Q: What does r²SCAN give for Te_Ge substitutional impurity at the NiGe(010)∥Ge(001) interface (incorporated dose: 0.78x10^14 at/cm2) (remark: the Fermi level reaches a band edge; an idealized interface; this method failed its lab check)?
A: The electron barrier change due to interface doping, ΦBn(doped) − ΦBn(clean) is -0.13 eV.

Task: estimate the r²SCAN result for the (210) surface of MgTe [Fm-3m].
Answer: γ_surf 0.4 J/m²

Q: What does r²SCAN give for Sr3Ag2Au9 [Immm]?
A: The Ag 4d orbital occupancy per atom is 9.9, the EF-referenced center of mass of the occupied Ag 4d partial DOS is -4.64 eV, the Au 5d orbital occupancy per atom is 9.8 and the EF-referenced center of mass of the occupied Au 5d partial DOS is -4.26 eV.

Q: What does r2SCAN+rVV10 give for Ba6AgP2 [P-31m]?
A: The maximum ρλ over the transport axes is 78.7 ×10⁻¹⁶ Ω m² and the degree of transport spin polarisation is -53 %.

Task: estimate the r²SCAN result for Ga at the Hg position (Ga_Hg) in Li2HgBr4 [P-42m] (1 in every 4 substituted).
Answer: a-axis length 5.935 Å, length of lattice vector c 5.797 Å, mean distance between the dopant and its 4 nearest neighbours 2.369 Å and relative change in volume per atom 0.015 %

Task: estimate the r²SCAN result for Ba2Pt6ZnGe [C2/m].
Answer: intraband plasma frequency 2.61 eV, vF,rms 5.13 ×10⁵ m/s, ρ0 × λ 39.0 ×10⁻¹⁶ Ω m², min. plasma freq. 1.91 eV, ħω_p (max) 3.25 eV and resistivity × MFP along the best axis 27.9 ×10⁻¹⁶ Ω m²

Q: What does Meep, on r2SCAN with the gap of HSE06 give for SrTcO3 [Pm-3m]?
A: The wire-grid polarizer extinction ratio at 365 nm is 30.2 dB and the WGP transmittance at 365 nm is 63 %.

Task: estimate the r²SCAN result for the HfMo2/GaAs(100) interface.
Answer: interface energy per unit area 0.30 J/m²